the Pb(111)–YF3(010) interface was studied in r2SCAN+rVV10 with HSE06 band edges, where its n-type Schottky barrier equals 3.41 eV.

a TaC/Ga2AsSb(001) Schottky contact was studied in r2SCAN with HSE06 band edges (remark: this method failed a lab check: a barrier's change between two contacts on one III–V crystal; this method failed a lab check: a barrier's change between two nitrides or other such compounds on Si or Ge), where its n-type Schottky barrier equals 0.0522 eV and its p-type Schottky barrier equals 0.359 eV.

Within r2SCAN with hybrid band edges, amorphous Hf0.7Ga0.3O1.85 on monolayer MoS2 (remark: a learned potential made the glass; this method failed its lab check) is found to have a conduction band offset (barrier for electrons) of 1.877 eV and a valence band offset (barrier for holes) of 2.002 eV.

Within r2SCAN+rVV10 with HSE06 band edges, the hexagonal Ru(10-10)/cubic C(111) interface, coincidence cell 3 (remark: this method failed a lab check: a barrier's change between two metals on one substrate) is found to have an n-type Schottky barrier of 4.23 eV and a p-type Schottky barrier of 1.08 eV.

Within r2SCAN+rVV10 with HSE06 band edges, CoAl(110) on HfO2(111) (baddeleyite structure) is found to have an n-type Schottky barrier of 1.74 eV.

Within r2SCAN with HSE06 band edges, a WN/ZnO(000-1) Schottky contact (remark: this method failed its lab check) is found to have an n-type Schottky barrier of 2.15 eV and a p-type Schottky barrier of 0.34 eV.

Within r2SCAN with hybrid band edges, Ge7Sn covered by amorphous AlTaO4 (remark: a learned potential made the glass; this method failed its lab check) is found to have a conduction band offset (barrier for electrons) of 2.465 eV and a valence band offset (barrier for holes) of 3.878 eV.

Within r2SCAN+rVV10 with HSE06 band edges, Cmcm NbB(010) on Pbam Ca2SnO4(101) (remark: this method failed a lab check: a barrier's change between two metals on one substrate) is found to have an n-type Schottky barrier of 0.187 eV and a p-type Schottky barrier of 4.29 eV.

Within r2SCAN with HSE06 band edges, ZrCr2 on AlGaN2(0001) (remark: this method failed its lab check) is found to have an n-type Schottky barrier of 1.15 eV and a p-type Schottky barrier of 3.03 eV.

Within r2SCAN with HSE06 band edges, a Ni2P/4H-SiC(0001) Schottky contact (remark: this method failed its lab check) is found to have an n-type Schottky barrier of 1.56 eV and a p-type Schottky barrier of 1.57 eV.

Within r2SCAN+rVV10 with HSE06 band edges, the tetragonal Ba2Nb5O9(001)/tetragonal K2MgH4(001) interface (remark: this method failed a lab check: a barrier's change between two metals on one substrate) is found to have an n-type Schottky barrier of 1.48 eV and a p-type Schottky barrier of 3.12 eV.

an Yb3Ge5/InGaP2(110) Schottky contact was studied in r2SCAN with HSE06 band edges (remark: this method failed a lab check: a barrier's change between two contacts on one III–V crystal; this method failed a lab check: a barrier's change between two nitrides or other such compounds on Si or Ge), where its n-type Schottky barrier equals 0.818 eV and its p-type Schottky barrier equals 0.915 eV.